1. triclinic MnNiS₂ in P1̄: r2SCAN+rVV10 volume 18.2 Å³ per atom
2. orthorhombic rubidium pentafluoroantimonate (Rb₂SbF₅) in Cmcm: DFT (r2SCAN) bulk modulus 24 GPa
3. PuCu2 in Imma: DFT (r2SCAN) field gradient Vzz (Cu) 4.11 ×10²¹ V/m², field gradient's asymmetry (Cu) 0.46, quadrupole coupling size (Cu) 21.9 MHz, highest NQR line (Cu) 11.3 MHz
4. cubic CoIrMgTi in F4̄3m: DFT (r2SCAN) magnetic moment 0.00 μB per atom
5. tetragonal CuF₆KRb₂ in I4/m: DFT (r2SCAN) formation energy -2.58 eV per atom
6. marcasite-type FeP2 in Pnnm, C on P's site: r2SCAN with HSE06 band edges (remark: further charges may be stable) emission width at 300 K (hole capture at charge -1) 0.26 eV
7. 2D heterostructure WTeS/MoTeSe: r2SCAN+rVV10 with HSE06 band edges electron barrier from the lower sheet into the upper -0.179 eV
8. orthorhombic Al₃ScTi₂ in Imma: DFT (r2SCAN) formation energy -0.43 eV per atom
9. amorphous Al₂O₃-SiO₂-BaO-SrO (24.1 mol% SiO₂, 18 mol% BaO and 7.5 mol% SrO, balance Al₂O₃): r2SCAN with HSE06's shift (remark: a learned potential made the glass) computed Tauc gap 5.88 eV, refractive index at 633 nm 1.646
10. rhombohedral BCl₂O₃RbZn₂ in R32: DFT (r2SCAN) field gradient Vzz (Rb) 1.71 ×10²¹ V/m², field gradient's asymmetry (Rb) 0.00, quadrupole coupling size (Rb) 5.54 MHz, highest NQR line (Rb) 2.77 MHz, field gradient Vzz (Zn) 0.80 ×10²¹ V/m², field gradient's asymmetry (Zn) 0.00
11. cubic Ca₂GaIn in Fm3̄m, spin-orbit: if heavy: linear response in r2SCAN electron-phonon coupling λ in r2SCAN, with any correction for spin-orbit coupling 0.75
12. DyFe6Ga6 in Immm: DFT (r2SCAN) formation energy -0.28 eV per atom
13. In4AlAs5 in I-4: DFT (PBEsol) volume 27.0 Å³ per atom
14. monoclinic NpO₆Ti₂ in C2/m: r2SCAN+U density 6.37 g/cm³, energy above competing phases -12 meV/atom
15. YIr4B4 in P42/n, 193Ir Mössbauer spectrum: DFT (r2SCAN) isomer shift against Ir metal (Ir) 0.11 mm/s
16. orthorhombic Hf₃Ni₄Si₄ in Immm, (100) face, without spin polarization: DFT (r2SCAN) surface energy 2.18 J/m²
17. triclinic Bi₆O₂₀P₄Pb in P1̄, hole-type charge carriers: HSE06 with spin–orbit coupling Seebeck coefficient at 300 K (doping 1e+18 per cm³) 651 μV/K, Seebeck coefficient at 300 K (doping 1e+19 per cm³) 454 μV/K, Seebeck coefficient at 300 K (doping 1e+20 per cm³) 260 μV/K, Seebeck coefficient at 300 K (doping 1e+21 per cm³) 94 μV/K
18. inverse spinel iron orthotitanate in Imma: optB88-vdW isotropic shear modulus 43.2 GPa, isotropic Young's modulus 119 GPa, isotropic Poisson's ratio 0.381
19. orthorhombic Ag₇Au₃In₂ in Cmmm: DFT (r2SCAN) field gradient Vzz (In) -11.5 ×10²¹ V/m², field gradient's asymmetry (In) 0.28, quadrupole coupling size (In) 214 MHz, highest NQR line (In) 35.4 MHz
20. monoclinic AcCe₃La₂N₆ in C2/m: DFT (r2SCAN) electrons per atom (filled shells, N 2p) 3.9, band centre from the Fermi level (filled shells, N 2p) -2.55 eV
21. orthorhombic AgCs₄I₃ in Cmmm, at 8 gigapascals: vdW-DF3-opt1 volume 36.5 Å³ per atom
22. monoclinic aluminum chloride (AlCl₃) in C2/m, (010) face, 2 Cl termination above Al: r2SCAN+rVV10 outer atoms move out from slab middle (Cl) 0.74 Å
23. tetragonal HfN₂Zn in I4₁/amd: DFT (r2SCAN) nearest neighbours (Hf–N) 2.18 Å, nearest neighbours (Zn–N) 2.18 Å
24. trigonal Cl₆KLiMn in P312: DFT (PBEsol) computed band gap 1.68 eV
25. BaSr2AlO4F in I4/mcm, N on O's site: r2SCAN with HSE06 band edges transition level below conduction band (+3/+2) 5.96 eV, transition level above valence band (+2/+1) 1.15 eV, transition level below conduction band (+2/+1) 4.97 eV, transition level above valence band (+1/0) 1.21 eV, transition level below conduction band (+1/0) 4.91 eV
26. trigonal C₂Cd₂TaTi₃ in P3m1: GAM density of states within about 0.2 eV of the Fermi level 0.642 states/eV per atom
27. trigonal AlGaNi₄Zr₂ in P3̄m1: DFT (r2SCAN) formation energy -0.62 eV per atom
28. monoclinic NiSi₃Y₃ in C2/m: DFT (r2SCAN) hydrostatic bulk modulus 98.7 GPa
29. hexagonal CaP₂Sr in P6̄2m: hybrid DFT (HSE06) computed least direct gap 1.83 eV, computed band gap with spin-orbit coupling 1.12 eV
30. Hf2V3Ni in R-3m: DFT (r2SCAN) states at the Fermi level per eV per atom of its element (Hf 5d) 0.52, states at the Fermi level per eV per atom of its element (V 3d) 1.09, states at the Fermi level per eV per atom of its element (Ni 3d) 0.54
31. rhombohedral C₃Hf₄ in R3̄m: OFR2 density of states within about 0.2 eV of the Fermi level 0.392 states/eV per atom
32. monoclinic P₂S₃SbSc₆ in C2/m: DFT (r2SCAN) states at the Fermi level per eV per atom of its element (Sc 3d) 0.63, states at the Fermi level per eV per atom of its element (Sb 5s) 0.004, states at the Fermi level per eV per atom of its element (Sb 5p) 0.13, states at the Fermi level per eV per atom of its element (P 3p) 0.048, states at the Fermi level per eV per atom of its element (S 3p) 0.058